Simulation summary

Na2ZnSe2 (Ibam), neutral Se vacancy / HSE06 hybrid DFT / net magnetic moment of the vacancy supercell relative to the pristine supercell 0.00 μB
rhombohedral CaMgTi2O6 (R3), v_O× / r2SCAN meta-GGA / net magnetic moment of the vacancy supercell relative to the pristine supercell 0.00 μB
tetragonal ZnBe3Te4 (I-42m), v_Te× / r2SCAN+rVV10 / net magnetic moment of the vacancy supercell relative to the pristine supercell 0.00 μB
orthorhombic CdAl2SiP4 (Cmc21), v_Cd× / r2SCAN meta-GGA / net magnetic moment of the vacancy supercell relative to the pristine supercell 1.47 μB